Simulation summary

[HSE06] α′-Ag₃In, Ge_{Ag} center, substitution level 1/24: mean density of states in a window of roughly ±0.4 eV centred on EF = 0.265 states/eV per atom
[HSE06] monoclinic Sc₂CuC₂ [C2/m], -3% [001] uniaxial strain: mean density of states in a window of roughly ±0.2 eV centred on EF = 0.172 states/eV per atom
[r2SCAN+rVV10] orthorhombic Ga₃AsTe₃ [Pmn2₁]: minimum gallium–arsenic bond distance d_min = 2.45 Å, minimum gallium–tellurium bond distance d_min = 2.56 Å
[r2SCAN+U] orthorhombic CaVO₃ [Pnma]: ΔHf = -2.94 eV/atom
[r2SCAN+rVV10] C6H10O5 [P21]: E_hull = 202 meV/atom, atomization energy per atom = 4.55 eV/atom, density = 1.60 g cm⁻³
[r2SCAN+U] Sr2ZrWO6 [P-1]: E_hull = 48 meV/atom, density = 6.76 g cm⁻³
[r2SCAN+U] monoclinic AgZnNiF₆ [C2/c]: E_hull = 32 meV/atom, density = 5.08 g cm⁻³
[r2SCAN] ScCdSn [Cmmm]: worst-axis ρ0λ = 21.8 ×10⁻¹⁶ Ω m²
[r2SCAN with HSE06 band edges] triclinic ordered PbZr₀.₇₅Ti₀.₂₅O₃ [P1], Zr_{Ti} center: no. of unpaired electrons for defect charge +1 = 1, no. of unpaired electrons for defect charge 0 = 0.00
[HSE06] monoclinic Pb₄SeCl₆ [Cm]: calculated Eg = 2.85 eV
[r2SCAN shifted to the HSE06 gap] trigonal CaMg₂P₂ [P3̄m1]: calculated E_onset − Eg = 1.12 eV, direct-transition absorption onset at α = 10 × 10⁴ cm⁻¹ = 3.37 eV, α_direct at λ = 589 nm = 0.00 per μm, η_max of an ideal 0.5 μm thick solar cell (direct transitions only) = 1.6 %
[r2SCAN] orthorhombic Mg₅Tl₂ [Ibam]: principal EFG component Vzz at the Tl site = -5.87 ×10²¹ V/m², asymmetry parameter η of the Tl EFG tensor = 0.27
[HSE06+SOC] hexagonal Mg₃BN₃, conduction electrons: S (300 K, doping 1e+18 cm⁻³) = -363 μV K⁻¹, S (300 K, doping 1e+19 cm⁻³) = -177 μV K⁻¹, S (300 K, doping 1e+20 cm⁻³) = -50 μV K⁻¹
[r2SCAN] rutile GeO2 [P42/mnm], As on Ge's site next to a vacancy of Ge (remark: As_Ge–v_Ge can rearrange into a lower defect): triple acceptor level (2-/3-) above Ev = 0.95 eV
[r2SCAN+rVV10] tetragonal RbKSrH₄ [I4mm]: minimum strontium–hydrogen bond distance d_min = 2.34 Å, minimum potassium–hydrogen bond distance d_min = 2.68 Å, minimum rubidium–hydrogen bond distance d_min = 2.73 Å
[HSE06+SOC] SD-Li₂PO₂N, hole transport (remark: The holes are so heavy that they may hop rather than move in bands, which the calculation assumes): S (300 K, doping 1e+18 cm⁻³) = 831 μV K⁻¹, S (300 K, doping 1e+19 cm⁻³) = 632 μV K⁻¹, S (300 K, doping 1e+20 cm⁻³) = 435 μV K⁻¹, S (300 K, doping 1e+21 cm⁻³) = 243 μV K⁻¹
[HSE06] InP, nearest-neighbor Si_{In}–Sn_{In} pair (remark: at or just beyond a band edge in HSE06): double donor level (2+/+) above Ev = 1.41 eV, double donor level (2+/+) below Ec = -0.06 eV
[r2SCAN] Sr2P2TeO9 [P-1], at 300 K: lattice heat conductivity = 1.4 W/(m K), κL (isotopically pure) = 1.4 W/(m K), phonon thermal conductivity for a grain size of 100 nm = 1.3 W/(m K), thermal diffusivity of the lattice = 0.68 mm²/s, CV = 2.10 MJ/(m³ K), anharmonic phonon linewidth as a percentage of phonon frequency (weighted by heat capacity) = 3.5
[HSE06] tetragonal WAl₈ [I4/mmm]: mean density of states in a window of roughly ±0.2 eV centred on EF = 0.421 states/eV per atom
[r2SCAN+rVV10 and r2SCAN] C7H5KO5S [P-1]: electron–LO-phonon coupling constant αe = 5.96, hole Fröhlich coupling constant = 7.51, average LO phonon energy = 37 meV
[r2SCAN+rVV10] rhombohedral KLaTe₂ [R3̄m]: electron DOS mass mde = 1.5 m0, electron effective density of states (Nc) at 300 K = 4.4e+19 per cm³, ΔE to next CB = 0.89 eV, hole eff. mass = 0.81 m0, hole DOS mass mdh = 1.4 m0, effective density of states at the valence band edge at 300 K = 4.3e+19 per cm³
[r2SCAN+U+rVV10] monoclinic NaMnCl₄ [C2/c]: E_hull = 7 meV/atom, density = 2.59 g cm⁻³
[r2SCAN+rVV10] K3YNp2Te6 [C2/m]: hole effective mass along [010] = 1.4 m0, mh at 18° to [100] = 2.8 m0, effective hole mass along a direction tilted 18° from the normal to the a–b plane = 5.7 m0
[r2SCAN] Rh6Sn5B2 [P-62m], (10-10) surface, ending in Sn over Sn and 2 Rh: direction-averaged surface stress (tensile positive) = 0.2 N/m